Simulation summary

crystal	theory	remark	result
amorphous HfO2 covered by MoSi	r2SCAN	a learned potential made the glass	work function of the parted electrode 4.418 eV; unrelaxed work of separation 1.597 J/m²
amorphous HfSiO4 covered by crystalline NbTaC2, interfacial oxygen 7 nm⁻²	r2SCAN	a learned potential made the glass	work function of the parted electrode 5.084 eV